| crystal | space group | method | result |
|---|---|---|---|
| SrMg<sub>3</sub>Cl<sub>8</sub> | R-3m | r2SCAN+rVV10 | energy above the hull (EAH) 44 meV per atom; cohesion energy 3.85 eV per atom; ρ 2.36 g/cm³ |
| C<sub>24</sub>H<sub>32</sub>N<sub>2</sub>O<sub>4</sub> | P-1 | r2SCAN+rVV10 | energy above the hull (EAH) 179 meV per atom; cohesion energy 4.70 eV per atom; ρ 1.36 g/cm³ |
| CsGdZnTe2Se | Cmcm | r2SCAN+rVV10 | energy above the hull (EAH) 3 meV per atom; cohesion energy 3.82 eV per atom; ρ 5.74 g/cm³; E<sub>form</sub> (SOC) -1.403 eV per atom |
| ordered K<sub>1.5</sub>Na<sub>0.5</sub>AgH<sub>3</sub> | P-3m1 | r2SCAN | energy above the hull (EAH) 47 meV per atom; cohesion energy 2.11 eV per atom; ρ 2.61 g/cm³ |
| PbCdNiF<sub>6</sub> | P-31c | r2SCAN+U | energy above the hull (EAH) 45 meV per atom; ρ 5.89 g/cm³; E<sub>form</sub> (SOC) -2.379 eV per atom |
| (CH6N3)(BF4) | R3m | r2SCAN+rVV10 | energy above the hull (EAH) 8 meV per atom; cohesion energy 4.41 eV per atom; ρ 1.89 g/cm³ |
| AgScP<sub>2</sub>Se<sub>6</sub> | P-31c | r2SCAN+rVV10 | energy above the hull (EAH) 0.0 meV per atom; cohesion energy 3.70 eV per atom; ρ 4.71 g/cm³ |
| ZnMn<sub>3</sub>O<sub>10</sub> | P1 | r2SCAN+U+rVV10 | energy above the hull (EAH) 77 meV per atom; ρ 3.64 g/cm³ |